First-principles data

HoSb2O4I (P4/mmm) by MACE-MPA-0 (machine-learned potential) → cell volume V (Z = 1) 139.1 Å³
LaYTl2Te2S2 (P2/m) by BEEF-vdW → cell volume V (8 atoms) 273.3 Å³